DFT results

1. Dy$_{2}$ZrS$_{4}$ (Cmmm), wavelength: 555, thickness: 200: GGA-PBEsol a* (CIE 1976 L*a*b*) 9, CIELAB yellow-blue coordinate b* -17, chroma in the L*a*b* color space 20, solar-weighted absorptance of a planar surface 60 %, visible light transmittance of a film 200 nm thick 3 %, spectral bandwidth of optical hyperbolicity 0.21 eV
2. HfTa$_{8}$ (I4/mmm): r²SCAN a* (CIE 1976 L*a*b*) 14, CIELAB yellow-blue coordinate b* 1, lowest plasma energy ħω_p over all polarisations 4.38 eV, 633 nm reflectivity 58 %
3. LiZr$_{3}$C$_{2}$O$_{2}$ (R$\bar{3}$m), wavelength: 633, thickness: 10: r²SCAN a* (CIE 1976 L*a*b*) 5, CIELAB yellow-blue coordinate b* 22, chroma in the L*a*b* color space 23, solar-weighted absorptance of a planar surface 57 %, visible light transmittance of a film 10 nm thick 49 %, spectral bandwidth of optical hyperbolicity 1.07 eV
4. L21 Cu$_{2}$ZrAl, wavelength: 633, thickness: 10: GGA-PBE a* (CIE 1976 L*a*b*) 7, CIELAB yellow-blue coordinate b* -2, chroma in the L*a*b* color space 7, solar-weighted absorptance of a planar surface 48 %, T$_{vis}$ (10 nm film) 34 %, spectral bandwidth of optical hyperbolicity 0.00 eV